DFT results

Formula, Space group, Functional, Result
intermetallic ZrCd₂, Fddd, PBEsol, unit-cell volume 505.4 Å³; number of atoms in the cell 24
intermetallic Sc₂CuAl₃, R-3m, PBEsol, unit-cell volume (hexagonal axes) 302.4 Å³; number of atoms in the cell 18
intermetallic Ta₂Ru₃, Fmmm, r²SCAN+D3(BJ)-ATM, unit-cell volume 310.4 Å³; number of formula units Z 4; volume per atom 15.52 Å³
skutterudite rhodium triantimonide, -, revTPSS, unit-cell volume 791.9 Å³; number of formula units Z 8; volume per atom 24.75 Å³
MgS2O7, Imm2, HSE06, unit-cell volume 325.8 Å³; number of atoms in the cell 20; volume per atom 16.29 Å³
lithium-intercalated graphite (LiC₆), -, r2SCAN, unit-cell volume 59.01 Å³; number of formula units Z 1
Ti7C3N4, R3m, PBEsol, "unit-cell volume (hexagonal axes, 42 atoms) 401.1 Å³; volume per atom 9.549 Å³"
Ti₅Ga₂C₃ (titanium gallium carbide), R-3m, r2SCAN, "unit-cell volume (hexagonal axes, Z = 3) 388.5 Å³; volume per atom 12.95 Å³"
Ba₄ZrSnTi₂O₁₂, Pmm2, PBEsol, unit-cell volume 272.4 Å³; number of atoms in the cell 20
Hg2SSe, P63mc, PBEsol, unit-cell volume 216.5 Å³; number of atoms in the cell 8
GaAlSe3, Pmn21, PBE, unit-cell volume 277.9 Å³; number of formula units Z 2
Rb₃AlF₆ (rubidium aluminum fluoride), Fm-3m, r2SCAN, unit-cell volume (40 atoms) 696.8 Å³